Calculated properties

Compound & Symmetry & Functional & Remark & Magnetization M [Bohr magnetons per atom] \\
\hline
L10 GaTi & P4/mmm & r2SCAN+rVV10 & - & 0.00 \\
ScLiTe$_{2}$ & P3m1 & r2SCAN+rVV10 & - & 0.00 \\
Li$_{6}$CS & P4/mmm & r2SCAN+rVV10 & - & 0.00 \\
Lu3InS6 & Fdd2 & r²SCAN & - & 0.00 \\
Be$_{2}$Ni$_{4}$Hf$_{3}$Si$_{2}$ & Immm & r²SCAN & - & 0.00 \\
CsNaTe & P63/mmc & r²SCAN & - & 0.00 \\
HgNd$_{8}$S$_{9}$F$_{8}$ & I4/mmm & r²SCAN & 4f moments left out & 0.00 \\
MnNiAc$_{2}$O$_{6}$ & Fm$\bar{3}$m & PBE+U & - & 0.50 \\
SnHgCs$_{2}$Se$_{4}$ & I$\bar{4}$2m & r2SCAN+rVV10 & - & 0.00 \\
La8Y4Pd2In3 & I4/mmm & r²SCAN & - & 0.25 \\
NiReZr$_{2}$ & Fm$\bar{3}$m & r²SCAN & - & 0.00 \\
Fe$_{2}$MgAs$_{2}$ & P$\bar{4}$m2 & r²SCAN & - & 0.00 \\